Calculated properties

Fe7Ni2 (space group P-3m1, no. 164)
functional: PBEsol
net moment per formula unit: 19.34 μB

AgCuZrTe3 (space group C2/m, no. 12)
functional: r2SCAN+rVV10
total spin moment: 0.00 μB/formula unit

BaSrPdBi (space group F-43m, no. 216)
functional: r2SCAN+rVV10
total moment μ_tot: 0.00 μB per formula unit

MnNb2S6 (space group C2/m, no. 12)
functional: LDA
remark: not the ground state
total moment μ_tot: 2.97 μB per formula unit

NbSeBr2 (space group C2/m)
functional: r2SCAN+rVV10
total magnetic moment per formula unit: 0.00 μB

ScVSe2Te2 (space group P-6m2, no. 187)
functional: PBE+D3(BJ)
remark: another spin order may be lower
magnetic moment: 1.19 μB/formula unit

ScNiBe2 (space group Cmcm)
functional: PBE
magnetic moment: 0.00 μB per formula unit

ZrTi2VO8 (space group Cm, no. 8)
functional: r²SCAN
remark: another spin order may be lower
total magnetic moment: 1.00 μB per formula unit

MgNi2O3 (space group C2/m, no. 12)
functional: optPBE-vdW
net moment per formula unit: 0.00 μB

cubic SrVO3
functional: PBEsol
remark: doubtful
magnetic moment: 0.28 μB/formula unit

PdCo5 (space group P-6m2, no. 187)
functional: PBE
remark: another spin order may be lower
net magnetic moment: 8.66 μB per formula unit

Ca3CoMnO6 (space group C2/c)
functional: r2SCAN+U
magnetic moment: 0.00 μB per formula unit

Bi2MgSe4 (space group P4122, no. 91)
functional: r²SCAN
net magnetic moment: 0.00 μB per formula unit

NaOsCl5 (space group C2/c, no. 15)
functional: r2SCAN+rVV10
total spin moment per formula unit: 0.00 μB

LiRh6BP3 (space group P-6m2, no. 187)
functional: PBE
net moment: 0.00 μB/formula unit

Ru3Rh4 (space group I4/mmm, no. 139)
functional: r²SCAN
magnetic moment: 0.00 μB per formula unit